{"compound": "cesium gadolinium mercury telluride (CsGdHgTe₃)", "space_group": "Cmcm, No. 63", "method": "r2SCAN+rVV10", "mean Bader basin volume (Cs) [Å³]": 38.9, "mean Bader basin volume (Gd) [Å³]": 18.9, "mean Bader basin volume (Hg) [Å³]": 26.7, "mean Bader basin volume (Te) [Å³]": 45.8}